Compound  Space group  System  experiment  Method  Remark  Result
(110) V₂MgO₆ surface  C2/m, no. 12  12.7 Å thick  -  r2SCAN  -  calculated VBM–CBM gap 2.93 eV
NaB₂AsO₆  R3̄, no. 148  gap: HSE06, wavelength: 589, thickness: 500  -  r²SCAN with independent particles and HSE06's gap, where absorption reaches 1 per μm  by direct transitions alone, 0.19 eV above the indirect gap  photon energy at which the absorption coefficient reaches 1 μm⁻¹ 6.03 eV
VAg₃O₄  R3c, no. 161  -  -  r2SCAN  -  density 6.36 g cm⁻³; energy relative to the most stable decomposition products 31 meV per atom; cohesive energy 4.31 eV atom⁻¹
Al₂InN₂Sb  I4̄m2, no. 119  -  -  PET-OMAD-S (machine-learned potential)  -  lowest zone-center optical phonon frequency (negative if imaginary) 90.49 1/cm
ScCrF5  P21/m  -  -  r²SCAN+U+rVV10  -  density 3.11 g cm⁻³; energy relative to the most stable decomposition products 37 meV per atom
wurtzite InN  P63mc  +3.6% uniaxial strain along [11-20]  -  PBEsol  -  mean lateral strain ε_lat -1.187 %
BaHf4S8  R-3m  -  -  r2SCAN  -  volume per atom 26.5 Å³/atom
AlI₃  P2₁/c, no. 14  -  -  HSE06  -  calculated minimum direct energy gap 4.07 eV
HgPd  P4/nmm, no. 129  -  -  r2SCAN  -  net magnetization 0.00 μ_B/atom
Cd₂CuCsSe₃  Ama2, no. 40  -  -  r²SCAN+rVV10  -  density 5.58 g cm⁻³; energy relative to the most stable decomposition products 55 meV per atom; cohesive energy 2.99 eV atom⁻¹
K2ThS3  C2/m  -  -  HSE06  -  calculated minimum direct energy gap 3.96 eV
Ni₄Mg₄Pu₃  Immm, no. 71  -  -  r2SCAN  -  ΔEf -0.12 eV atom⁻¹
beta-CrO₂H  Pmn2₁, no. 31  -  -  r²SCAN+U  -  maximum atomic magnetic moment μ_max 2.41 μB; magnetic polarization J 0.00 T; E(lowest non-FM order) − E(FM) -2.8 meV per magnetic atom
CdSrO₂  P3₁21, no. 152  -  -  r2SCAN  -  net magnetization 0.00 μ_B/atom
Ba2CrOsO6  P-3m1  -  -  r²SCAN+U  -  density 7.07 g cm⁻³
MgPb₃Te₂I₄  P3̄m1, no. 164  -  -  vdW-DF3-opt2  -  density 6.35 g cm⁻³; energy relative to the most stable decomposition products 28 meV per atom
CaHfO3  Cmcm  -  -  PBE  -  volume per atom 12.8 Å³/atom
Cd₂Na₃Cl₇  R3̄m, no. 166  -  -  HSE06+D3  -  volume per atom 25.3 Å³/atom
ZrAs  P6₃/mmc, no. 194  -  -  r2SCAN  -  ΔEf -1.30 eV atom⁻¹
NiSb3  Im-3  -  -  r²SCAN+rVV10  -  density 7.36 g cm⁻³; energy relative to the most stable decomposition products 22 meV per atom; cohesive energy 3.46 eV atom⁻¹; DOS at EF 0.63 per eV per atom
TiTaC₂  R3̄m, no. 166  -  -  LDA  -  electronic density of states near the Fermi level (within about 0.2 eV) 0.289 states/eV per atom; mean Fermi speed 6.801 10⁵ m/s
Nb  Im-3m  (321) surface  Nb (Im-3m): work function = 4.01 eV (wire, thermionic emission)  r2SCAN  -  work function 4.08 eV
MnTcAs  Pnma, no. 62  -  -  r2SCAN  -  density 8.16 g cm⁻³; cohesive energy 4.36 eV atom⁻¹; DOS at EF 0.372 per eV per atom
GeS₂  Ibam, no. 72  -  GeS2 (phase not stated): formation enthalpy = -125.4 kJ/mol (298 K)  r²SCAN+rVV10  -  ΔEf -0.36 eV atom⁻¹